Simulation summary

[DFT-r2SCAN] V6WAl2 (P-31m) (remark: metallic, and in good metals electrons carry most of the heat): average sound velocity = 3.18 km s⁻¹, TD = 392 K, κ_min = 1.1 W/m·K